| Formula | Space group | Method | Result |
|---|---|---|---|
| Y8P3OSe4 | R-3m | r2SCAN meta-GGA | unscreened Drude ħω_p 3.26 eV; lowest of the three principal unscreened plasma energies 2.61 eV; energy of the lowest-lying plasmon 16.69 eV; −ε′/ε″ (633 nm) 0.20; solar-weighted absorptance of an optically thick sample 54 %; T_lum (film thickness 10 nm) 73 % |
| Pt2Mg3Y4 | P2/m | r2SCAN meta-GGA | unscreened Drude ħω_p 3.00 eV; lowest of the three principal unscreened plasma energies 2.46 eV; energy of the lowest-lying plasmon 12.47 eV; −ε′/ε″ (633 nm) 0.25; solar-weighted absorptance of an optically thick sample 40 %; T_lum (film thickness 10 nm) 33 % |
| Au6NiMg5 | Immm | r2SCAN meta-GGA | unscreened Drude ħω_p 6.34 eV; lowest of the three principal unscreened plasma energies 6.08 eV; −ε′/ε″ (633 nm) 1.1; solar-weighted absorptance of an optically thick sample 22 %; T_lum (film thickness 10 nm) 21 %; hyperbolic bandwidth 0.00 eV |
| InAuNb6 | Pm-3 | r2SCAN meta-GGA | unscreened Drude ħω_p 3.55 eV; energy of the lowest-lying plasmon 18.85 eV; −ε′/ε″ (633 nm) 0.19; solar-weighted absorptance of an optically thick sample 34 %; T_lum (film thickness 10 nm) 16 %; average interband dielectric loss factor ε″ over the 800–2500 nm band 56 |
| Ta5Se2 | I4/mmm | r2SCAN+rVV10 | unscreened Drude ħω_p 3.73 eV; lowest of the three principal unscreened plasma energies 2.18 eV; energy of the lowest-lying plasmon 22.26 eV; solar-weighted absorptance of an optically thick sample 47 %; T_lum (film thickness 10 nm) 27 %; hyperbolic bandwidth 0.00 eV |
| Ga3Au3La | Pmmn | r2SCAN meta-GGA | unscreened Drude ħω_p 4.45 eV; lowest of the three principal unscreened plasma energies 3.98 eV; energy of the lowest-lying plasmon 13.19 eV; −ε′/ε″ (633 nm) 0.38; solar-weighted absorptance of an optically thick sample 36 %; T_lum (film thickness 10 nm) 24 % |
| Cu4PdY | F-43m | r2SCAN meta-GGA | unscreened Drude ħω_p 4.71 eV; energy of the lowest-lying plasmon 9.25 eV; −ε′/ε″ (633 nm) 0.08; solar-weighted absorptance of an optically thick sample 37 %; T_lum (film thickness 10 nm) 29 %; average interband dielectric loss factor ε″ over the 800–2500 nm band 40 |
| LaBaI4 | C2/c | r2SCAN+rVV10 | unscreened Drude ħω_p 1.53 eV; lowest of the three principal unscreened plasma energies 0.08 eV; energy of the lowest-lying plasmon 1.02 eV; threshold photon energy ħω_ib for interband absorption 0.35 eV; width of the transparent region above the plasmon frequency 0.12 eV; solar-weighted absorptance of an optically thick sample 82 % |
| PtPd2RhBa8 | Cmmm | r2SCAN meta-GGA | unscreened Drude ħω_p 1.80 eV; lowest of the three principal unscreened plasma energies 1.70 eV; energy of the lowest-lying plasmon 5.78 eV; −ε′/ε″ (633 nm) 0.37; solar-weighted absorptance of an optically thick sample 53 %; T_lum (film thickness 10 nm) 50 % |
| CuNiBa2P2 | P-6m2 | r2SCAN meta-GGA | unscreened Drude ħω_p 3.09 eV; lowest of the three principal unscreened plasma energies 0.35 eV; energy of the lowest-lying plasmon 11.68 eV; solar-weighted absorptance of an optically thick sample 59 %; T_lum (film thickness 10 nm) 48 %; hyperbolic bandwidth 0.34 eV |
| Zn2La | P63/mmc | r2SCAN meta-GGA | unscreened Drude ħω_p 3.70 eV; lowest of the three principal unscreened plasma energies 3.34 eV; energy of the lowest-lying plasmon 12.05 eV; −ε′/ε″ (633 nm) 0.39; solar-weighted absorptance of an optically thick sample 32 %; T_lum (film thickness 10 nm) 16 % |
| Al4Ga3PtSr2 | P-4m2 | r2SCAN meta-GGA | unscreened Drude ħω_p 4.47 eV; lowest of the three principal unscreened plasma energies 2.64 eV; energy of the lowest-lying plasmon 13.30 eV; solar-weighted absorptance of an optically thick sample 41 %; T_lum (film thickness 10 nm) 18 %; hyperbolic bandwidth 0.00 eV |